DFT results

r2SCAN meta-GGA predicts that Al2Zr2Hf3Si2 in #14 has a ΔH_f of -0.62 eV atom⁻¹.

r²SCAN+rVV10 gives Na4HgP2 in R-3m a ΔH_f of -0.45 eV atom⁻¹.

r2SCAN meta-GGA predicts that Gd4Te7 in #115 has a ΔH_f of -1.47 eV atom⁻¹.

PBEsol+D3 predicts that Zn5CdS3Se3 in #156 has a ΔH_f of -0.67 eV atom⁻¹.

r²SCAN+rVV10 gives C15H15FN2O3 in #2 a ΔH_f of -0.29 eV atom⁻¹.

r2SCAN meta-GGA predicts that AuAgO2 in #47 has a ΔH_f of -0.16 eV atom⁻¹.

optB88-vdW gives PtZr2Ge2 in #127 (remark: doubtful: it includes the strain energy of another functional's geometry) a ΔH_f of -0.73 eV atom⁻¹.

MACE-MPA-0 (machine-learned potential) predicts that Zr2Ni4GaSb in P-3m1 has a ΔH_f of -0.59 eV atom⁻¹.